Calculated properties

Q: What does r²SCAN+U give for CaNiO$_{3}$ [Pnma]?
A: The total magnetic moment is 0.00 μB/formula unit.

Task: estimate the PBEsol result for MnCoNi$_{6}$ [P4/mmm].
Answer: M$_{tot}$ per f.u. 9.07 μ_B